Formula  Space group  Case  Functional  Remark  Result
triclinic Al$_{2}$Fe$_{3}$Si$_{3}$  P$\bar{1}$  In$_\text{Si}$, 2i site, fractional coordinates 0.46, 0.59, 0.65, growth regime where this defect forms most readily  r2SCAN with HSE06 band edges  further charges may be stable  ΔE$_{f}$(q = -1) with the Fermi energy at the VBM 1.94 eV; ΔE$_{f}$(q = -2) with the Fermi energy at the VBM 2.55 eV
wollastonite (CaO$_{3}$Si)  P$\bar{1}$  Si$_\text{i}$, in the growth limit that most favours this defect  r2SCAN with HSE06 band edges  -  formation energy with the Fermi level at midgap 2.63 eV
monoclinic MoNb$_{4}$Si$_{3}$  C2/c  -  r2SCAN meta-GGA  -  a 11.16 Å; lattice parameter b 9.963 Å; c 5.031 Å
trigonal Pd$_{2}$Se$_{3}$SnTe$_{3}$  P3m1  -  HSE06+D3(BJ)  -  calculated bandgap energy 0.00 eV
Sc2TaFe2  Cmmm  -  r2SCAN meta-GGA  elastically unstable  ρ 7.29 g/cc
monoclinic AsPSiZn  Cc  V$_\text{As}$  r2SCAN with HSE06 band edges  -  photoluminescence linewidth at 300 K for recombination of a conduction-band electron with the defect in charge state +1 0.26 eV
triclinic CeK$_{4}$O$_{12}$Pu$_{3}$  P$\bar{1}$  -  r2SCAN meta-GGA  -  calculated band gap with SOC 0.64 eV
cubic AgBi$_{5}$Te$_{8}$  F$\bar{4}$3m  -  r2SCAN+rVV10  without LO-TO splitting  highest optical phonon frequency at Γ 142 1/cm
rhombohedral AlO$_{3}$Sb  R3m  (11$\bar{2}$0) surface plane  r2SCAN meta-GGA  -  specific surface energy 1.07 J m⁻²
SrHfTe3  C2  -  r2SCAN+rVV10  -  ΔH$_{f}$ -1.31 eV atom⁻¹
RbZnInI4  P21/m  -  r2SCAN+rVV10  -  cell volume per atom 40.0 Å³/atom
Zr2Pd2GaSb  I-42d  -  r2SCAN shifted to the HSE06 gap  -  long-wavelength refractive index 4.32; high-frequency dielectric constant 18.7; n(589 nm) 5.01; double refraction at long wavelengths 0.010; 589 nm birefringence 0.488; lowest photon energy with direct absorption coefficient α$_{dir}$ ≥ 1 μm⁻¹ 0.98 eV
tetragonal AgLa$_{2}$Pd$_{3}$Sb$_{4}$  P$\bar{4}$m2  -  r2SCAN meta-GGA  -  lightness (L*) 76; a* (CIELAB colour) -1; CIELAB b* (+ yellow, − blue) 1; C* 1
ZrRu2 on AlN(0001)  -  -  r2SCAN with HSE06 band edges  this method failed its lab check  n-type Schottky barrier height 3.12 eV; p-type Schottky barrier height 2.49 eV
rhombohedral As$_{2}$Ca$_{3}$O$_{8}$  R$\bar{3}$m  -  r2SCAN meta-GGA  -  electric field gradient V$_{zz}$ at As -1.67 ×10²¹ V/m²; asymmetry parameter η of the As EFG tensor 0.00; absolute value of eQV_zz/h at the arsenic nucleus 12.6 MHz; frequency of the uppermost As NQR line 6.30 MHz
monoclinic AgBiO$_{8}$W$_{2}$  C2/m  -  r2SCAN with independent particles and HSE06's gap  -  Abbe number 23.4; variation of the optical absorption onset with polarisation 0.16 eV; ε$_{∞}$ (IPA) 4.91; theoretical maximum solar cell efficiency for a film 500 nm thick 0.0 %; absorption coefficient at 589 nm 0.00 per μm